First-principles data

When Al(110) (Fm-3m) deposited on ZrTe2(0001) (P-3m1) is calculated with r²SCAN+rVV10, the W_sep is 0.588 J/m², the shortest interatomic distance across the interface is 2.77 Å and the contact potential difference is -0.888 eV. When Pmn21 Cu2HgSiSe4(010) on I-42d CuGaSe2(101) is calculated with r²SCAN+rVV10, the W_sep is 0.264 J/m², the shortest interatomic distance across the interface is 2.40 Å and the interface dipole Δ is -0.373 eV. When SiC2N4(110) (Pn-3m) deposited on BeS(110) (F-43m) is calculated with r²SCAN+rVV10, the W_sep is 0.82 J/m², the shortest interatomic distance across the interface is 1.58 Å and the interface dipole Δ is -0.10 eV. We ran r²SCAN+rVV10 on P-4m2 AlGaAs2(100) [zincblende (110)] on P63mc CdS(11-20) and found that its W_sep is 0.82 J/m², its shortest interatomic distance across the interface is 2.25 Å and its interface dipole Δ is -0.05 eV.